DFT results

MnCoB₂ (Pmc2₁, #26)
functional: r2SCAN meta-GGA
C_abs/V of a small sphere in water (400–700 nm): 16 μm²/μm³
C_abs/V of a small sphere in water (700–1350 nm): 3.8 μm²/μm³

KBeUS4 (P21/m)
functional: r2SCAN meta-GGA
formation energy per atom: -1.45 eV atom⁻¹

LiZn₂Mn₃O₈ (C2/m, #12)
functional: r2SCAN+U
theoretical band-gap energy: 0.62 eV

SrRhBi3 (Pmn21)
functional: r2SCAN+rVV10
V/N: 28.6 Å³/atom

HgSn3SbP (P21/m), (100) surface, ending in Sn over Hg
functional: r2SCAN+rVV10
perpendicular relaxation of the outermost tin atoms away from the slab's central plane: -0.09 Å

Ra₂Ni(OH)₆ (P2₁/c, #14)
functional: r2SCAN+U
3d-projected electron count per Ni site in the occupied bands: 8.2
Ni 3d-band center vs. VBM (occupied states): -2.19 eV
2p-projected electron count per O site in the occupied bands: 5.2
O 2p-band center vs. VBM (occupied states): -2.57 eV
1s-projected electron count per H site in the occupied bands: 0.3
H 1s-band center vs. VBM (occupied states): -5.47 eV

Sc₂PAs (P4/mmm, #123), substitutional Sb impurity at the As site (Sb_As), 1 in 8
functional: r2SCAN-L
remark: doubtful: it includes the strain energy of another functional's geometry
energy of substitution: 1.46 eV

Cs₄Ga₂S₅ (P1̄, #2)
functional: r2SCAN+rVV10 shifted to the HSE06 gap
n(0): 1.99
high-frequency dielectric constant: 3.94
refractive index n (λ = 589 nm): 2.05
long-wavelength Δn: 0.090
589 nm birefringence: 0.103
Abbe number: 21

Mn2Co8Ir10B (R3m), (0001) surface
functional: r2SCAN meta-GGA
ΔE_H₂O* (r2SCAN): -0.51 eV

HfSiCSn (P3m1, #156)
functional: HSE06 hybrid DFT
min. optical phonon freq. at Γ (imag. as negative): 19.14 cm^-1

C14 Laves phase TaFe₂
functional: DFT (PBEsol)
a-axis lattice constant: 4.699 Å
c: 7.737 Å
experiment: a = 4.852, c = 7.896 Å (MgZn2 type (C14))

C₁₈H₂₄N₆O₆S₂ (P1̄, #2)
functional: r2SCAN+rVV10
energy above the hull (EAH): 139 meV atom⁻¹
cohesion energy: 4.75 eV atom⁻¹
theoretical density: 1.50 g/cm^3

Sr₂YNi₂AlO₇ (Ima2, #46)
functional: HSE06 hybrid DFT
size of the largest magnetic moment inside any nickel atomic sphere: 1.63 μB

SrMn2F6 (Pbcn)
functional: r2SCAN+U
remark: not an altermagnet, but too close in energy to one to be ranked
current spin polarization P (maximized over direction): 0.00 %
maximal altermagnetic spin-splitting energy: 0.00 eV
average altermagnetic (AM) splitting of opposite-spin bands: 0.000 eV

Cs2NaBiCl6 (Fm-3m)
functional: r2SCAN's bands fitted to HSE06's (with spin-orbit coupling)
Eg of the adopted band structure in HSE06 with spin-orbit interaction: 3.72 eV

BaTa₂O₃(PO₄)₂ (R3̄m, #166)
functional: r2SCAN meta-GGA
2p-projected electron count per O site in the occupied bands: 5.0
O 2p-band center vs. VBM (occupied states): -2.73 eV

Ba₂CaWO₆ (I4/m, #87), interstitial H atom (Hᵢ)
functional: r2SCAN with HSE06 band edges
remark: further charges may be stable
zero-phonon line energy E_ZPL for capture of a hole by the defect with charge 0: 3.72 eV
reorganization energy for hole capture by the q = 0 defect: 0.91 eV
mean phonon energy of the q → q + 1 hole-capture transition with q = 0: 82 meV
lower-bound Huang-Rhys factor for capture of a hole by the defect with charge 0: 11.1
classical barrier ΔEb for non-radiative hole capture in the 0 charge state: 2.19 eV
emission peak energy for radiative hole capture in charge state 0: 2.82 eV

C₇H₁₄O₆P₂ (C2/c, #15)
functional: r2SCAN+rVV10
energy above the hull (EAH): 144 meV atom⁻¹
cohesion energy: 4.48 eV atom⁻¹
theoretical density: 1.62 g/cm^3

TiAg₂ (P4/nmm, #129)
functional: r2SCAN meta-GGA
V/N: 17.2 Å³/atom

Ba₄MgIn₃ (P4/mmm, #123)
functional: r2SCAN meta-GGA
shear modulus μ: 14.5 GPa
elastic modulus: 35.4 GPa
Poisson coefficient: 0.22
theoretical density: 4.82 g/cm^3
hydrostatic bulk modulus: 21.4 GPa
A^U: 1.4

BaPtZn₂P (I4mm, #107)
functional: r2SCAN meta-GGA
density of electronic states at εF: 0.31 per eV per atom

Y₂(CO₃)₃ (I2₁3, #199)
functional: r2SCAN meta-GGA
remark: signs depend on the cell's orientation
Pockels coefficient r41: -0.47 pm/V

Ag₂AlSbTe₄ (I4̄, #82)
functional: r2SCAN and r2SCAN+rVV10
maximum Pockels coefficient r_max: 3.08 pm/V
largest product of the cubed refractive index and the Pockels coefficient: 110 pm/V
largest n³r divided by the dielectric constant along the field: 7.09 pm/V

Sb16Se21S3 (P-1), neutral Sb vacancy, site 2i at 0.21 0.88 0.97, Sb-rich
functional: r2SCAN+rVV10
formation energy of the unrelaxed defect: 3.37 eV

Fe₅Co (C2/m, #12)
functional: r2SCAN meta-GGA
N_3d(EF) of Fe in states/(eV·Fe atom): 0.48
N_3d(EF) of Co in states/(eV·Co atom): 0.20

Pd₅Pt₂Cu₄ (C2/m, #12)
functional: r2SCAN meta-GGA
formation energy per atom: -0.09 eV atom⁻¹

C16H23N3O5 (P1)
functional: r2SCAN+rVV10
average QTAIM charge of C: 0.41 e
average QTAIM charge of H: 0.11 e
average QTAIM charge of O: -1.20 e
average QTAIM charge of N: -1.00 e

melilite-type Dy₂Be₂GeO₇, at 300 K
functional: r2SCAN meta-GGA
phonon thermal conductivity (κph): 5.3 W m⁻¹ K⁻¹
kL (no isotope scattering): 5.4 W m⁻¹ K⁻¹
lattice thermal conductivity including grain-boundary scattering (100 nm grains): 3.0 W m⁻¹ K⁻¹
lattice contribution to the thermal diffusivity: 2.0 mm²/s
isochoric volumetric heat capacity: 2.61 MJ/(m³ K)
heat-capacity-weighted mean anharmonic linewidth relative to frequency (%): 2.2

TaOIBrCl (C2/m)
functional: r2SCAN+rVV10
Vzz at the Ta nucleus: -70.2 ×10²¹ V/m²
Ta quadrupolar asymmetry parameter ηQ: 0.18
absolute value of eQV_zz/h at the tantalum nucleus: 5382 MHz
highest pure quadrupole resonance frequency of tantalum: 1149 MHz
Vzz at the O nucleus: 0.60 ×10²¹ V/m²
O quadrupolar asymmetry parameter ηQ: 0.87

MnRuRh₆ (P4/mmm, #123)
functional: r2SCAN meta-GGA
density of electronic states at εF: 0.90 per eV per atom

tetragonal WSi₂
functional: G0W0@r2SCAN
τe at 2 eV (G₀W₀): 26.1 fs
inelastic mean free path (IMFP) of 2 eV electrons from G₀W₀: 18.0 nm
inelastic mean free path (IMFP) of 5 eV electrons from G₀W₀: 4.1 nm
G0W0 hole lifetime at 2 eV: 23.8 fs
inelastic scattering length of holes at 2 eV in the G0W0 approximation: 12.5 nm

MgNi₂Sn₂ (Pmmn, #59)
functional: r2SCAN meta-GGA
plasma energy: 5.15 eV
square root of the mean-square Fermi velocity: 6.92 ×10⁵ m/s
resistivity–mean free path product (ρλ): 13.4 ×10⁻¹⁶ Ω m²
minimum plasma frequency: 3.68 eV
maximum plasma energy ħω_p: 5.85 eV
figure of merit ρλ along the optimal transport axis: 10.5 ×10⁻¹⁶ Ω m²